| crystal | space group | method | crystal elongation from the Wulff construction | equilibrium morphology flatness | area fraction of the dominant facet family in the Wulff shape [%] | average surface energy of the equilibrium crystal shape [J/m2] | formation energy ΔEf for a 5 nm crystallite [eV atom⁻¹] | Wadell sphericity of the Wulff polyhedron |
|---|---|---|---|---|---|---|---|---|
| rubidium platinum iridium selenide RbPt2IrSe6 | C2/m, monoclinic | r2SCAN+rVV10 | 1.01 | 2.86 | 54 | 0.46 | -0.461 | 0.76 |